{"formula": "orthorhombic Sc2Pt4AlSn", "sg": "Amm2", "xc": "r2SCAN", "bare conduction-electron plasma energy E_p [eV]": 3.38, "smallest eigenvalue of the unscreened plasma frequency tensor [eV]": 2.51, "position of the lowest plasmon resonance [eV]": 11.96, "total solar absorptance of an opaque surface [%]": 47, "luminous transmittance of a 10 nm thick film [%]": 27, "width of the hyperbolic region [eV]": 0.18}
{"formula": "tetragonal BaZn2Ge2", "sg": "I4/mmm", "xc": "r2SCAN", "bare conduction-electron plasma energy E_p [eV]": 6.21, "smallest eigenvalue of the unscreened plasma frequency tensor [eV]": 4.07, "position of the lowest plasmon resonance [eV]": 11.78, "LSPR quality factor −ε′/ε″ (λ = 633 nm)": 0.34, "total solar absorptance of an opaque surface [%]": 36, "luminous transmittance of a 10 nm thick film [%]": 34}
{"formula": "YbHgPb", "sg": "P63/mmc", "xc": "r2SCAN", "bare conduction-electron plasma energy E_p [eV]": 5.04, "position of the lowest plasmon resonance [eV]": 10.13, "LSPR quality factor −ε′/ε″ (λ = 633 nm)": 0.47, "total solar absorptance of an opaque surface [%]": 33, "luminous transmittance of a 10 nm thick film [%]": 24, "width of the hyperbolic region [eV]": 0.00}
{"formula": "orthorhombic Mg2ZnSi", "sg": "Amm2", "xc": "r2SCAN", "bare conduction-electron plasma energy E_p [eV]": 5.79, "smallest eigenvalue of the unscreened plasma frequency tensor [eV]": 4.89, "position of the lowest plasmon resonance [eV]": 13.48, "total solar absorptance of an opaque surface [%]": 43, "luminous transmittance of a 10 nm thick film [%]": 17, "width of the hyperbolic region [eV]": 0.00}
{"formula": "tetragonal Zr2CoGa8", "sg": "P4/mmm", "xc": "r2SCAN", "bare conduction-electron plasma energy E_p [eV]": 5.02, "smallest eigenvalue of the unscreened plasma frequency tensor [eV]": 3.39, "position of the lowest plasmon resonance [eV]": 15.27, "total solar absorptance of an opaque surface [%]": 38, "luminous transmittance of a 10 nm thick film [%]": 20, "width of the hyperbolic region [eV]": 0.00}
{"formula": "tetragonal Ca2ScAg3", "sg": "P4/mmm", "xc": "r2SCAN", "bare conduction-electron plasma energy E_p [eV]": 4.86, "smallest eigenvalue of the unscreened plasma frequency tensor [eV]": 3.94, "position of the lowest plasmon resonance [eV]": 10.55, "LSPR quality factor −ε′/ε″ (λ = 633 nm)": 0.98, "total solar absorptance of an opaque surface [%]": 33, "luminous transmittance of a 10 nm thick film [%]": 50}
{"formula": "monoclinic Sr3Pd2As4", "sg": "C2/m", "xc": "r2SCAN", "bare conduction-electron plasma energy E_p [eV]": 3.12, "smallest eigenvalue of the unscreened plasma frequency tensor [eV]": 1.65, "position of the lowest plasmon resonance [eV]": 13.35, "total solar absorptance of an opaque surface [%]": 61, "luminous transmittance of a 10 nm thick film [%]": 31, "width of the hyperbolic region [eV]": 0.41}
{"formula": "orthorhombic Sc2Mg2Hf3", "sg": "Cmmm", "xc": "r2SCAN", "bare conduction-electron plasma energy E_p [eV]": 2.96, "smallest eigenvalue of the unscreened plasma frequency tensor [eV]": 2.05, "position of the lowest plasmon resonance [eV]": 14.18, "LSPR quality factor −ε′/ε″ (λ = 633 nm)": 0.61, "total solar absorptance of an opaque surface [%]": 35, "luminous transmittance of a 10 nm thick film [%]": 30}